Ni<sub>6</sub>SnGe<sub>3</sub>Si<sub>2</sub> (301) (#31) by RPBE => DFT-RPBE adsorption energy E<sub>ads</sub> of Cl -1.18 eV, OH adsorption energy (RPBE) -1.01 eV, RPBE-calculated ΔE<sub>ads</sub>(Cl) − ΔE<sub>ads</sub>(OH) -0.17 eV